Within DFT (r2SCAN), C36 TiCr₂ is found to have a unit cell volume of 317.8 Å³, a number of formula units Z of 8 and a volume per atom of 13.24 Å³.
Within DFT (r2SCAN), ZnTa₂O₅ (P2₁/c) is found to have a unit cell volume (Z = 8) of 815.4 Å³.
Within WC, LiRhAl₂ (Fm3̄m) is found to have a unit cell volume of 217.0 Å³ and a number of formula units Z of 4.
Within hybrid DFT (HSE06), rocksalt ZnTe (Fm3̄m) is found to have a unit cell volume of 188.7 Å³ and a number of formula units Z of 4.
Sr₄AuCd₃ (Pmm2) was studied in DFT-PBEsol (remark: doubtful: it relaxed to a cell whose proportions differ from the given one's by over 8%), where its unit cell volume equals 259.3 Å³, its number of atoms in the cell equals 8 and its volume per atom equals 32.41 Å³.
FeNi₃ (I4/mmm) was studied in MACE-MPA-0 (machine-learned potential), where its unit cell volume equals 89.40 Å³ and its number of atoms in the cell equals 8.
Ta2Nb2GeSi (P4mm) was studied in DFT-PBEsol, where its unit cell volume equals 98.52 Å³ and its number of formula units Z equals 1.
Within DFT (r2SCAN), Li₂Te (P4̄3m) is found to have a unit cell volume of 264.2 Å³ and a number of atoms in the cell of 12.
Mg₂VO₄ (C2/m) was studied in OFR2, where its unit cell volume equals 157.9 Å³, its number of formula units Z equals 2 and its volume per atom equals 11.28 Å³.
Within DFT-PBEsol, W₇Ru (C2/m) is found to have a unit cell volume (Z = 2) of 247.1 Å³.
Within DFT (r2SCAN), MgScIrRh (F4̄3m) is found to have a unit cell volume of 250.2 Å³, a number of formula units Z of 4 and a volume per atom of 15.64 Å³.
Within DFT-PBEsol, Ti₂CuB₂ (Cmmm) is found to have a unit cell volume (10 atoms) of 105.7 Å³.
Within DFT (r2SCAN), Ag₆SnSO₈ (I4₁/amd) is found to have a unit cell volume (64 atoms) of 930.6 Å³ and a volume per atom of 14.54 Å³.
Within DFT (r2SCAN), SrLaGa₄ (P6/mmm) is found to have a unit cell volume (Z = 1) of 148.7 Å³ and a volume per atom of 24.78 Å³.
Within DFT (r2SCAN), La₃CuO₅ (P2₁/m) is found to have a unit cell volume (Z = 2) of 324.2 Å³.
RuO2 (Pa-3) was studied in DFT (r2SCAN), where its unit cell volume (Z = 4) equals 113.9 Å³ and its volume per atom equals 9.490 Å³.
Within DFT (r2SCAN), AcGe (Cmcm) is found to have a unit cell volume of 487.5 Å³, a number of formula units Z of 8 and a volume per atom of 30.47 Å³.
Ti4SnGeO12 (C222) was studied in AM05, where its unit cell volume (36 atoms) equals 710.4 Å³.
Co2Zn11 (I-43m) was studied in SevenNet-l3i5 (machine-learned potential), where its unit cell volume equals 721.3 Å³, its number of formula units Z equals 4 and its volume per atom equals 13.87 Å³.
Hf₃ZrN₄ (P4/mmm) was studied in SCAN, where its unit cell volume (8 atoms) equals 92.06 Å³.
ScGaY2N4 (Pm) was studied in DFT (r2SCAN), where its unit cell volume equals 122.2 Å³ and its number of atoms in the cell equals 8.
Within DFT-PBEsol, CaMgMo₂O₈ (P422) is found to have a unit cell volume of 138.7 Å³, a number of formula units Z of 1 and a volume per atom of 11.56 Å³.
PtGeSb (P21/c) was studied in DFT-PBEsol, where its unit cell volume equals 242.9 Å³ and its number of formula units Z equals 4.
Within DFT (r2SCAN), Ac₂CuGa (Fm3̄m) is found to have a unit cell volume of 464.3 Å³ and a number of atoms in the cell of 16.